perovskite BiInO3 in Pna2_1 / HSE06 / calculated least direct gap: 4.37 eV / density: 8.71 g/cm³ / energy above competing phases: 44 meV/atom